DFT results

- indium gallium nitride (InGaN2) (space group P4/mmm): DFT-PBEsol cell volume V 44.78 Å³, number of formula units Z 1
- bcc indium metal: DFT-PBEsol cell volume V 51.46 Å³, number of atoms in the cell 2
- Sr2ScNbO6 (space group Amm2): MACE-MPA-0 (machine-learned potential) cell volume V 279.0 Å³, number of atoms in the cell 20
- Au2Ag2In3Sn5 (space group Fmm2): r2SCAN+SOC cell volume V 1181 Å³, number of formula units Z 4, volume per atom 24.61 Å³
- orthorhombic thallous iodide: PET-MAD-S 1.6 (machine-learned potential) cell volume V (8 atoms) 320.8 Å³, volume per atom 40.10 Å³
- CaZr2I4Cl2 (space group P-3m1): r2SCAN+rVV10 cell volume V (9 atoms) 267.5 Å³
- Lu2Mn2Si2C (space group C2/m): DFT-r2SCAN cell volume V (Z = 2) 216.3 Å³, volume per atom 15.45 Å³
- Ga4B2N3P3 (space group P3m1): rev-vdW-DF2 cell volume V 161.8 Å³, number of formula units Z 1, volume per atom 13.48 Å³